* monoclinic Ti2W3Ni [C2, monoclinic], at 4 GPa: r²SCAN density of states within about 0.2 eV of the Fermi level 0.826 states/eV per atom
* tetragonal La2Ir3GeSi4 [P-4m2, tetragonal], at 1.5 GPa: DFT-LDA density of states within about 0.2 eV of the Fermi level 0.564 states/eV per atom
* tetragonal Ta5MoSi2 [P-4m2, tetragonal]: OFR2 density of states within about 0.2 eV of the Fermi level 0.890 states/eV per atom
* IrCoCuAl, (110) film, about 8 Å thick: SCAN+rVV10 density of states within about 0.2 eV of the Fermi level 0.541 states/eV per atom, spin polarisation near the Fermi level -17.94 %, largest spin moment on one atom 1.898 μB
* tetragonal Hg2SnPbAs4 [I-42m, tetragonal], on the lattice of Hg2SnGeAs4: TM density of states within about 0.2 eV of the Fermi level 0.116 states/eV per atom
* tetragonal Fe2CoGe [P4/mmm, tetragonal]: r²SCAN density of states within about 0.2 eV of the Fermi level 0.639 states/eV per atom, mean Fermi velocity 4.255 10⁵ m/s, spin polarisation near the Fermi level -44.91 %, largest spin moment on one atom 2.896 μB
* cubic TaCo4Au [F-43m, cubic]: r²SCAN density of states within about 0.2 eV of the Fermi level 1.032 states/eV per atom, spin polarisation near the Fermi level -65.87 %, largest spin moment on one atom 1.763 μB
* tetragonal Pd2AgSn [P4/mmm, tetragonal]: DFT-LDA density of states within about 0.2 eV of the Fermi level 0.560 states/eV per atom, mean Fermi velocity 5.091 10⁵ m/s
* hexagonal RhPdAs [P-62m, hexagonal], +2% uniaxial strain along [0001], other dimensions held: GGA-PBEsol density of states within about 0.2 eV of the Fermi level 0.287 states/eV per atom, energy relative to the unstrained cell 3.886 meV/atom, uniaxial stress, positive in tension 4.449 GPa
* monoclinic Sc2Cr2CSi2 [C2/m, monoclinic]: vdW-DF-cx density of states within about 0.2 eV of the Fermi level 0.377 states/eV per atom
* tetragonal Y2W [I4/mmm, tetragonal]: TM density of states within about 0.2 eV of the Fermi level 1.478 states/eV per atom, mean Fermi velocity 3.311 10⁵ m/s
* tetragonal BaMg6Al2 [P4/mmm, tetragonal]: OFR2 density of states within about 0.2 eV of the Fermi level 0.398 states/eV per atom
* hexagonal Fe3PbSn2 [P6/mmm, hexagonal]: HSE (remark: not the ground state) density of states within about 0.2 eV of the Fermi level 0.302 states/eV per atom, spin polarisation near the Fermi level 3.07 %, largest spin moment on one atom 3.032 μB
* monoclinic NbTe2 [C2/m, monoclinic]: HLE17 density of states within about 0.2 eV of the Fermi level 0.475 states/eV per atom
* Ta2Ti2GeSi [P4mm], on the lattice of Zr2Ti2GeSi: GGA-PBEsol density of states within about 0.2 eV of the Fermi level 0.725 states/eV per atom
* rhombohedral Ta2BSe2 [R-3m, rhombohedral]: r2SCAN-L density of states within about 0.2 eV of the Fermi level 0.318 states/eV per atom
* cubic ZrNbV4 [F-43m, cubic]: OFR2 density of states within about 0.2 eV of the Fermi level 1.816 states/eV per atom
* rhombohedral Mg3TaRh4 [R-3m, rhombohedral]: SCAN density of states within about 0.2 eV of the Fermi level 0.296 states/eV per atom
* cubic PdGa7 [Fm-3m, cubic]: GGA-PBEsol density of states within about 0.2 eV of the Fermi level 0.408 states/eV per atom, elastic constant C11 88.05 GPa, elastic constant C12 72.89 GPa, elastic constant C44 -3.20 GPa
* rhombohedral BaSrAuGa [R3m, rhombohedral], on the lattice of BaSrIrGa: HSEsol density of states within about 0.2 eV of the Fermi level 0.737 states/eV per atom, mean Fermi velocity 3.385 10⁵ m/s
* cubic TiCoNiAl [F-43m, cubic]: GGA-PBEsol density of states within about 0.2 eV of the Fermi level 0.902 states/eV per atom, mean Fermi velocity 2.712 10⁵ m/s, spin polarisation near the Fermi level -1.81 %, shear modulus (Hill average) 70.70 GPa, Young's modulus (Hill average) 188.7 GPa, elastic constant C11 236.5 GPa
* InGa3NAs3 [Pm], +3% biaxial strain in the (010) plane, other dimensions held: r²SCAN density of states within about 0.2 eV of the Fermi level 0.045 states/eV per atom, energy relative to the unstrained cell 22.20 meV/atom, mean in-plane stress, positive in tension 5.340 GPa
* tetragonal CaYPt2 [P4/mmm, tetragonal]: rSCAN density of states within about 0.2 eV of the Fermi level 0.414 states/eV per atom, mean Fermi velocity 7.220 10⁵ m/s
* monoclinic Pt3Se4Te2 [Cm, monoclinic]: r2SCAN+rVV10 density of states within about 0.2 eV of the Fermi level 0.286 states/eV per atom
* Sc3NiCu2 [P4/mmm], on the lattice of Sc3NiZn2: GGA-PBEsol density of states within about 0.2 eV of the Fermi level 0.767 states/eV per atom, Drude plasma energy (mean over directions) 5.043 eV, Drude plasma energy (in the basal plane) 5.324 eV, Drude plasma energy (along c) 4.427 eV, resistivity times mean free path, ρλ (mean over directions) 9.283 10⁻¹⁶ Ω m², resistivity times mean free path, ρλ (in the basal plane) 8.518 10⁻¹⁶ Ω m²
* HfVSb [I4/mmm], +0.5% biaxial strain in the (110) plane: HSE density of states within about 0.2 eV of the Fermi level 0.376 states/eV per atom, energy relative to the unstrained cell 1.044 meV/atom, mean in-plane stress, positive in tension 1.739 GPa
* β-MoNi4 (100) surface, 5.7 Å film: DFT-LDA density of states within about 0.2 eV of the Fermi level 1.355 states/eV per atom
* tetragonal Zr6IrPd [I4/mmm, tetragonal]: GGA-PBEsol density of states within about 0.2 eV of the Fermi level 0.886 states/eV per atom, shear modulus (Hill average) 52.33 GPa, Young's modulus (Hill average) 138.2 GPa, elastic constant C11 196.1 GPa, elastic constant C12 103.2 GPa, elastic constant C13 102.9 GPa
* tetragonal BaLaZr2O6 [P4/mmm, tetragonal]: r²SCAN density of states within about 0.2 eV of the Fermi level 0.382 states/eV per atom
* MnAl [Pm-3m], -0.5% biaxial strain in the (110) plane: GGA-PBEsol density of states within about 0.2 eV of the Fermi level 1.034 states/eV per atom, mean Fermi velocity 2.650 10⁵ m/s, spin polarisation near the Fermi level -82.48 %, largest spin moment on one atom 1.813 μB, energy relative to the unstrained cell 0.606 meV/atom, mean in-plane stress, positive in tension -1.554 GPa [experimental value: unstrained MnAl (τ, P4/mmm): ordered moment = 1.94 μB (for Mn)]
* tetragonal Ba3IrO7 (100) surface [P4/mbm, tetragonal], 11.6 Å film: GGA-PBEsol density of states within about 0.2 eV of the Fermi level 0.628 states/eV per atom, spin polarisation near the Fermi level 66.05 %, largest spin moment on one atom 0.519 μB
* MnFe2Co [I4/mmm]: PBEsol+SOC (remark: doubtful: the run may have ended in a false, metastable or unconverged electronic or spin state) density of states within about 0.2 eV of the Fermi level 1.653 states/eV per atom, largest spin moment on one atom 0.855 μB, largest orbital moment on one atom, in size 0.015 μB